Simulation summary

monoclinic HfS₃Sc (P2₁/m, monoclinic); r2SCAN; elastic stiffness C11 87.9 GPa; elastic stiffness C12 31.4 GPa; elastic stiffness C13 47.6 GPa; elastic stiffness C22 144 GPa; elastic stiffness C23 44.4 GPa; elastic stiffness C33 132 GPa
C5H9N9 (P21/m); r2SCAN+rVV10; convex hull distance ΔE_hull 295 meV/atom; atomization energy per atom 4.40 eV per atom; D_calc 1.65 g/cm³
ScThI6 (P-31m); r2SCAN+rVV10; atomic volume 42.2 Å3/atom
(21̄1̄3)-oriented rhombohedral Se₉Te₃ surface (R3, rhombohedral); r2SCAN+rVV10; E_surf 0.22 J/m2
tetradymite-type Sb₂SeTe₂ (R3̄m, rhombohedral), small electron polaron; r2SCAN+rVV10 (remark: no self-trapped carrier was found); polaron self-trapping energy 0.00 eV
8H-silicon carbide (P6₃mc, hexagonal); r2SCAN; sum of the 0 K compliance matrix elements S11 and S12 1.64 1/TPa; elastic compliance constant s13 at T = 0 K -0.14 1/TPa; elastic compliance constant s33 at T = 0 K 1.80 1/TPa
triclinic ClLuMoO₄ (P1̄, triclinic); r2SCAN; softest optical mode frequency at q = 0 (negative if unstable) 62.55 cm-1
monoclinic Br₉RbTi₂ (P2/c, monoclinic), Nb_Ti defect; r2SCAN+rVV10 with HSE06 band edges; zero-phonon line for hole capture in charge state 0 1.55 eV; E_rel (h⁺ capture at q = 0) 0.46 eV; ⟨ħω⟩ (h⁺ capture, initial q = 0) 29 meV; lower bound on the HR factor for hole capture at charge 0 15.9; PL peak position for radiative hole capture by the 0 charge state 1.09 eV